First-principles data

formula; space group; case; method; result
BaSiO3; P21/c; -; r²SCAN; volume 15.4 Å^3/atom
BaAgAlGa2; Imm2, no. 44; keeping the BaAgInGa2 lattice; vdW-DF; N(E) within ~0.2 eV of EF 0.426 states/eV per atom
BaNdCuO2(BO3); P4bm, no. 100; -; r2SCAN linear response; "linear-response magnon bandwidth W 466 meV; θCW (linear response) -299 K; magnon velocity vm calculated by the linear-response method 143.5 km/s; mean-field Néel temperature T_N from linear-response theory 400 K"
CsAgBiBr6; C2; -; r2SCAN+rVV10 shifted to the HSE06 gap; "static index of refraction (electronic only) 2.06; high-frequency dielectric constant 4.26; refractive index at 589 nm 2.49; Δn (long-wavelength limit) 0.231; optical birefringence at 589 nm 1.053; direct optical absorption onset E_onset at 1 μm⁻¹ 1.32 eV"
Ca2Ag17; R-3m, no. 166; -; r²SCAN; "ε2^inter(3 eV) 1.2; ε2^inter(5 eV) 4.2"
Ti2Nb3Al; P-3m1, no. 164; (10-11) slab; r²SCAN; surface energy per unit area 2.22 J/m²
VSi3C4; Cm, no. 8; -; MACE-MPA-0 (machine-learned potential); bulk modulus B0 188 GPa
Sr3LaAu4; Im-3m, no. 229; -; r²SCAN; "unscreened Drude plasma energy 5.47 eV; position of the lowest plasmon resonance 2.58 eV; above-plasmon transparency window width 0.00 eV; plasmonic figure of merit −ε′/ε″ at 633 nm 1.9; solar absorptance of an opaque sample 36 %; visible light transmission (VLT) through a 10 nm film 68 %"